r²SCAN predicts that CuPt-ordered InGaP2 has a formation energy of -0.4 eV per atom. r2SCAN+rVV10 gives Ta5Cr (C2/m) (-1% uniaxial strain along [001]) a volume of 17 Å³ per atom. r2SCAN+rVV10 gives the (100) surface of cubic K3SbSe3 (P2_13, No. 198) (Se-terminated, with 2 K beneath, from the bulk band edges) a surface ionization energy of 4.4 eV. HSE predicts that tetragonal Na4CdO3 (I-4m2, No. 119) has a computed least direct gap of 2.57 eV and a computed band gap with spin-orbit coupling of 2.57 eV.